First-principles data

MACE-MPA-0 (machine-learned potential) run on AgPd₂Sn in Fm3̄m finished: conventional cell volume = 276.2 Å³, number of atoms in the cell = 16
r²SCAN run on FeLuMnO₄ in Imma finished: unit cell volume (28 atoms) = 338.2 Å³, volume per atom = 12.08 Å³
r²SCAN run on As₂CuTh in P4/nmm finished: unit-cell volume = 161.6 Å³, number of formula units Z = 2
PBEsol run on Nb in Fd3̄m finished: cell volume V = 437.8 Å³, number of atoms in the cell = 24
rSCAN run on Ru3Co2Al5 in P4/mmm finished: volume of the unit cell (Z = 1) = 125.4 Å³, volume per atom = 12.54 Å³
r²SCAN run on GeNiS in Pca2₁ finished: cell volume V (Z = 4) = 177.5 Å³, volume per atom = 14.79 Å³
r2SCAN+rVV10 run on AuBiCaSe₃ in P2₁/m finished: volume of the conventional unit cell (Z = 2) = 292.3 Å³
r²SCAN run on FeAl in Pm-3m finished: conventional cell volume (2 atoms) = 23.12 Å³
PBEsol run on NaSe in P1̄ finished: unit-cell volume = 108.4 Å³, number of atoms in the cell = 4
MACE-MPA-0 (machine-learned potential) run on CdS₂Zn in P3m1 finished: cell volume = 278.2 Å³, number of atoms in the cell = 12
PET-OMat-S (machine-learned potential) run on GaBC in P-6m2 finished: volume of the unit cell (3 atoms) = 32.40 Å³
PET-MAD-S 1.6 (machine-learned potential) run on SbTaTi in I4/mmm finished: unit cell volume = 233.0 Å³, number of formula units Z = 4
r²SCAN run on Ruddlesden–Popper Ba₃O₇Sn₂ finished: cell volume = 371.0 Å³, number of formula units Z = 2
r²SCAN run on BaKO₆Ta₂ in Fm3̄m finished: cell volume V = 528.4 Å³, number of atoms in the cell = 40
MACE-MPA-0 (machine-learned potential) run on Sc2ZrIn in I-4m2 finished: volume of the conventional unit cell (Z = 2) = 182.7 Å³
HSE06 run on N₄SrTa₂ in P2₁/c finished: unit-cell volume = 970.5 Å³, number of atoms in the cell = 56
SCAN+rVV10 run on LaMg₂Si₂ in I4/mmm finished: unit cell volume (10 atoms) = 213.0 Å³
PET-OMAD-S (machine-learned potential) run on BLuS₃ in R3̄c finished: volume of the unit cell (hexagonal axes) = 617.1 Å³, number of atoms in the cell = 30
r²SCAN run on NaSe₂V in R3̄m finished: unit-cell volume (hexagonal axes) = 251.4 Å³, number of atoms in the cell = 12
PBEsol run on InSr₂ in I4/mmm finished: volume of the conventional unit cell = 232.1 Å³, number of formula units Z = 2
r²SCAN run on BiCa₂H in R3̄m finished: volume of the conventional unit cell (hexagonal axes, 12 atoms) = 307.8 Å³
rigid-ion Morse (force field) run on cubic CaTiO3 in Pm-3m finished: conventional cell volume (5 atoms) = 56.97 Å³
r2SCAN+U+rVV10 run on H₂Mn₂O₇Sr₃ in C2 finished: unit-cell volume = 327.0 Å³, number of formula units Z = 2
AM05 run on AlInPSb in Pmm2 finished: unit-cell volume (8 atoms) = 215.8 Å³
r2SCAN+rVV10 run on HfTe in R3̄m finished: volume of the unit cell (hexagonal axes, Z = 6) = 327.2 Å³
PBEsol run on Cu₂ScTi in Pmma finished: cell volume = 121.9 Å³, number of formula units Z = 2
LDA run on 1T-HfS₂ finished: unit cell volume = 61.89 Å³, number of atoms in the cell = 3
r2SCAN+rVV10 run on C16H12Mn3N2O16 in P-1 finished: unit-cell volume = 471.9 Å³, number of formula units Z = 1
PBEsol run on RuPtAg2Al4 in P4mm finished: volume of the unit cell (8 atoms) = 117.9 Å³
r²SCAN run on Al₂BiIn₃P₄ in R3m finished: unit cell volume (hexagonal axes, Z = 3) = 773.7 Å³, volume per atom = 25.79 Å³
PET-OMat-S (machine-learned potential) run on Ir₅Ni in Pm finished: unit cell volume = 84.42 Å³, number of atoms in the cell = 6, volume per atom = 14.07 Å³
r²SCAN run on K2LiAlP2 in Ibam finished: volume of the unit cell (Z = 4) = 551.8 Å³, volume per atom = 22.99 Å³